{"formula": "Cd₆NiMn", "sg": "P4/mmm", "xc": "LDA", "remark": "another spin order may be lower", "total magnetic moment [μB/formula unit]": 3.44}
{"formula": "Ni₇W", "sg": "Fm-3m", "xc": "TM", "remark": "another spin order may be lower", "total magnetic moment [μB/formula unit]": 1.56}
{"formula": "B20 CoSi", "sg": "P213", "xc": "rVV10", "total magnetic moment [μB/formula unit]": 0.00}
{"formula": "BaSn2P2", "sg": "R-3m", "xc": "r2SCAN", "total magnetic moment [μB/formula unit]": 0.00}
{"formula": "InTlCs₂Sb₂", "sg": "P-1", "xc": "r²SCAN+rVV10", "total magnetic moment [μB/formula unit]": 0.00}
{"formula": "NbCu₆O₈", "sg": "I422", "xc": "r2SCAN", "total magnetic moment [μB/formula unit]": 0.00}
{"formula": "NaCl-type BiGd", "xc": "PBEsol", "remark": "other calculations of this phase find no net moment", "total magnetic moment [μB/formula unit]": 6.98}
{"formula": "Bi₂InPd₈", "sg": "Immm", "xc": "r2SCAN", "total magnetic moment [μB/formula unit]": 0.00}
{"formula": "CuNaF₃", "sg": "Pnma", "xc": "PBEsol", "remark": "doubtful: it relaxed to a cell whose proportions differ from the given one's by over 8%; other calculations of this phase find no net moment", "total magnetic moment [μB/formula unit]": 1.0}
{"formula": "Al₃Fe₃Pt₂RuTi₃", "sg": "Imm2", "xc": "PBEsol", "remark": "another spin order may be lower", "total magnetic moment [μB/formula unit]": 0.92}
{"formula": "Sn₂Ag₃Co₃", "sg": "P-4m2", "xc": "HISS", "remark": "another spin order may be lower", "total magnetic moment [μB/formula unit]": 5.45}
{"formula": "BaLiGe₂", "sg": "Pnma", "xc": "r2SCAN", "total magnetic moment [μB/formula unit]": 0.00}
{"formula": "ScSbF₆", "sg": "R-3", "xc": "r²SCAN+rVV10", "total magnetic moment [μB/formula unit]": 0.00}
{"formula": "NaGeAsO5", "sg": "P1", "xc": "r2SCAN", "total magnetic moment [μB/formula unit]": 0.00}
{"formula": "VMg₂Y₃S₈", "sg": "R-3m", "xc": "r2SCAN", "total magnetic moment [μB/formula unit]": 0.00}
{"formula": "MnO", "sg": "Fm-3m", "xc": "r²SCAN+U", "total magnetic moment [μB/formula unit]": 1.0}